Calculated properties

Formula	Space group	Method	Result
Al₂VO₄	Pmma	r²SCAN+U	conventional cell volume (Z = 2) 137.8 Å³
MgSn₅O₆	P4mm	PBE+D3(BJ)	volume of the conventional unit cell (12 atoms) 208.2 Å³; volume per atom 17.35 Å³
Sn3Ge3Si2	Pmm2	GFN1-xTB (tight binding)	unit-cell volume (8 atoms) 214.2 Å³
ordered Mg₀.₂₅Zn₀.₇₅SiP₂	P4̄	r²SCAN+rVV10	unit-cell volume 308.3 Å³; number of atoms in the cell 16; volume per atom 19.27 Å³
Au2Bi3	P63/mmc	HSE06	cell volume (10 atoms) 273.0 Å³; volume per atom 27.30 Å³
W₂RhNi₈	C2/m	MACE-MPA-0 (machine-learned potential)	conventional cell volume 265.3 Å³; number of atoms in the cell 22; volume per atom 12.06 Å³
Ta₄WCr	P4/mmm	r2SCAN	cell volume 99.40 Å³; number of atoms in the cell 6; volume per atom 16.57 Å³
BaAg2SiSe4	Ama2	r²SCAN+rVV10	conventional cell volume 852.2 Å³; number of atoms in the cell 32; volume per atom 26.63 Å³
Mg₄Ni₃O₈	Cmmm	HSE06	unit cell volume (30 atoms) 285.9 Å³
HRhS₂	Pmn2₁	HSE06+D3(BJ)	unit cell volume 119.9 Å³; number of formula units Z 2
BaMg₄Ag	Pmma	r2SCAN	cell volume 333.4 Å³; number of formula units Z 2; volume per atom 27.78 Å³
barium magnesium carbonate (BaMg(CO₃)₂)	R3̄	r2SCAN	unit-cell volume (hexagonal axes) 365.4 Å³; number of formula units Z 3; volume per atom 12.18 Å³
NaSrCoH₄	I4̄m2	r2SCAN	cell volume (Z = 2) 182.1 Å³
KPt₃Si	Pm3̄m	r²SCAN+rVV10	unit cell volume 97.80 Å³; number of formula units Z 1
Al₅AsSb₄	R3m	MACE-MPA-0 (machine-learned potential)	volume of the unit cell (hexagonal axes) 855.6 Å³; number of formula units Z 3; volume per atom 28.52 Å³
Ga₇NP₆	R3m	PBEsol	cell volume (hexagonal axes, 42 atoms) 791.3 Å³
HfSn₃O₈	Cmmm	r2SCAN	unit cell volume 293.8 Å³; number of formula units Z 2
ZrCu2Cd	Fm-3m	rMS-RPBEl	conventional cell volume 257.6 Å³; number of formula units Z 4
ZnSiO3	Imm2	rigid-ion Morse (force field)	unit cell volume 181.8 Å³; number of atoms in the cell 20
YAlN₂	R3̄m	SCAN	unit cell volume (hexagonal axes, Z = 3) 136.4 Å³
hcp potassium	P6₃/mmc	PBE	conventional cell volume 126.8 Å³; number of atoms in the cell 2; volume per atom 63.40 Å³
In₃Ti₂AlO₉	P3̄m1	PBE	unit cell volume (15 atoms) 173.8 Å³; volume per atom 11.58 Å³
Ru₂BeGe	Fm3̄m	r²SCAN+rVV10	cell volume 193.1 Å³; number of atoms in the cell 16; volume per atom 12.07 Å³
ordered Al₀.₂₅In₀.₅Ga₀.₂₅P₀.₂₅As₀.₇₅	Pm	PET-OMat-S (machine-learned potential)	unit cell volume (16 atoms) 411.4 Å³
Cr(OH)₂	C2/m	r2SCAN	conventional cell volume (Z = 2) 90.30 Å³
InGaNAs	Pmm2	PET-OMat-S (machine-learned potential)	unit cell volume (4 atoms) 77.86 Å³
HfNbC	Pnma	r2SCAN	volume of the conventional unit cell (Z = 4) 181.9 Å³; volume per atom 15.16 Å³
FeNi₂	P6̄m2	r2SCAN	unit-cell volume 65.64 Å³; number of atoms in the cell 6
LaY2Sn	P4mm	PBEsol	volume of the unit cell 117.2 Å³; number of atoms in the cell 4
ZnSnO2	Cm	PBEsol	cell volume (24 atoms) 383.9 Å³
ZnHg₄Se₂Te₃	I4̄m2	LDA	unit-cell volume 587.8 Å³; number of formula units Z 2; volume per atom 29.39 Å³
calcium diantimonide (CaSb₂)	Cmcm	PBEsol	volume of the unit cell 325.6 Å³; number of atoms in the cell 12